Calculated properties

compound & space group & method & result \\
\hline
Nb$_3$Ni$_2$Si$_3$Ge & Cm, monoclinic & PET-OMat-S (machine-learned potential) & cell volume 260.4 Å³; number of formula units Z 2 \\
ReMoS$_3$Te & P3m1, trigonal & vdW-DF3-opt1 & cell volume 114.0 Å³; number of formula units Z 1; volume per atom 19.00 Å³ \\
C$_2$H$_4$Sb$_4$ & P2$_1$/c, monoclinic & rVV10 & cell volume (Z = 4) 743.5 Å³ \\
Hf$_8$C$_2$N$_3$ & C2/m, monoclinic & r2SCAN & cell volume (Z = 2) 378.7 Å³ \\
MgGa$_2$Al & Pnma, orthorhombic & r2SCAN+rVV10 & cell volume (16 atoms) 286.1 Å³ \\
MgAg2Zn3 & P6/mmm & r2SCAN & cell volume 102.3 Å³; number of formula units Z 1 \\
Ga$_2$SiS$_5$ & C222$_1$, orthorhombic & r2SCAN & cell volume (Z = 8) 1383 Å³ \\
monoclinic In6TeSSe4 & Cm, monoclinic & PBE+D3(BJ) & cell volume 631.0 Å³; number of atoms in the cell 24; volume per atom 26.29 Å³ \\
ScZrC$_2$ & R$\bar{3}$m, rhombohedral & SevenNet-0 (machine-learned potential) & cell volume (hexagonal axes, Z = 3) 158.4 Å³ \\
In$_5$P$_4$Sb & Imm2, orthorhombic & HISS+SOC & cell volume (20 atoms) 535.4 Å³; volume per atom 26.77 Å³ \\
Lu$_3$Cu$_4$Ge$_4$ & Immm, orthorhombic & r2SCAN & cell volume (22 atoms) 366.3 Å³ \\
Au$_2$CuPSe$_4$ & I$\bar{4}$, tetragonal & LDA & cell volume 351.9 Å³; number of formula units Z 2 \\
CaV$_3$O$_8$ & C2/m, monoclinic & r2SCAN+U+rVV10 & cell volume 313.0 Å³; number of atoms in the cell 24 \\
SiO$_2$ (silicon(IV) oxide) & C2, monoclinic & PET-OMat-S (machine-learned potential) & cell volume (Z = 8) 420.1 Å³ \\
Ti2Mo2S3Se5 & P3m1 & PBE+D3(BJ) & cell volume (12 atoms) 231.7 Å³; volume per atom 19.31 Å³ \\
Ta$_2$Nb$_9$ & C2/m, monoclinic & LDA & cell volume 378.8 Å³; number of formula units Z 2 \\
LuPO$_4$ (lutetium(III) phosphate) & P4/nbm, tetragonal & r2SCAN & cell volume (12 atoms) 125.0 Å³ \\
Lu$_2$OsAu & Fm$\bar{3}$m, cubic & PBEsol & cell volume 308.0 Å³; number of atoms in the cell 16 \\
Sc$_2$HfAu$_2$ & P$\bar{3}$m1, trigonal & PET-MAD-S 1.6 (machine-learned potential) & cell volume (5 atoms) 109.4 Å³; volume per atom 21.89 Å³ \\
Ni$_3$Fe$_2$Pt & P1, triclinic & EAM (force field) & cell volume 68.07 Å³; number of atoms in the cell 6 \\
Sr$_3$Au$_2$ & P4/mbm, tetragonal & r2SCAN & cell volume 322.6 Å³; number of atoms in the cell 10; volume per atom 32.26 Å³ \\
Rb$_2$NaCuCl$_6$ & Fm$\bar{3}$m, cubic & r2SCAN+rVV10 & cell volume (Z = 4) 1006 Å³ \\
Zr2CuSb3 & P21/m & r2SCAN & cell volume 270.8 Å³; number of formula units Z 2 \\
PtPdNiSi$_3$ & Pm, monoclinic & SevenNet-0 (machine-learned potential) & cell volume 164.1 Å³; number of atoms in the cell 12 \\
In2GaSbAs2 & Imm2 & optB88-vdW & cell volume 360.6 Å³; number of formula units Z 2 \\
NdPt2 & Fd-3m & optB86b-vdW & cell volume (Z = 8) 465.1 Å³; volume per atom 19.38 Å³ \\
triclinic KCdGeAs2 & P-1, triclinic & r2SCAN+rVV10 & cell volume 518.6 Å³; number of atoms in the cell 20 \\
SbAsI$_6$ & R3, rhombohedral & LDA & cell volume (hexagonal axes, Z = 3) 887.4 Å³ \\
In$_3$GaN$_4$ & P3m1, trigonal & r2SCAN & cell volume 116.3 Å³; number of formula units Z 1; volume per atom 14.53 Å³ \\
Y$_5$ZrZn$_6$ & Cmmm, orthorhombic & r2SCAN & cell volume (24 atoms) 524.2 Å³; volume per atom 21.84 Å³ \\
GaWSe$_3$ & P3, trigonal & r2SCAN+rVV10 & cell volume (60 atoms) 1379 Å³ \\
GeSi$_3$ & R3m, rhombohedral & GFN1-xTB (tight binding) & cell volume (hexagonal axes, 12 atoms) 270.4 Å³ \\